Simulation summary

We ran r2SCAN on tetragonal ZnNiLaGe2 in I-4m2, No. 119 and found that its c-axis resistivity–mean free path product is 22.80 10⁻¹⁶ Ω m².
When tetragonal tantalum diantimonide in I4/mmm, No. 139 (same cell size and shape as HfSb2) is calculated with PBEsol, the c-axis resistivity–mean free path product is 10.11 10⁻¹⁶ Ω m².
We ran r2SCAN on ScNb3Zr2 in P-62m and found that its c-axis resistivity–mean free path product is 10.24 10⁻¹⁶ Ω m².
We ran r2SCAN on rhombohedral ZnCuPtBa in R3m, No. 160 and found that its c-axis resistivity–mean free path product is 39.79 10⁻¹⁶ Ω m².